DFT results

* LiNiMnO4 (Imma, no. 74): r²SCAN phonon mean free path at which the normalized cumulative κ_L reaches 0.5 (BTE with r2SCAN, T = 300 K) 66.0 nm, four-phonon scattering fraction for heat-carrying modes at room temperature from the Boltzmann transport equation with r2SCAN 2.5 %
* Li2FeSiO4 (Pmn21): r²SCAN phonon mean free path at which the normalized cumulative κ_L reaches 0.5 (BTE with r2SCAN, T = 300 K) 62.1 nm, four-phonon scattering fraction for heat-carrying modes at room temperature from the Boltzmann transport equation with r2SCAN 5.5 %
* NiAsO3 (P1, no. 1): r²SCAN phonon mean free path at which the normalized cumulative κ_L reaches 0.5 (BTE with r2SCAN, T = 300 K) 41.9 nm, four-phonon scattering fraction for heat-carrying modes at room temperature from the Boltzmann transport equation with r2SCAN 5.0 %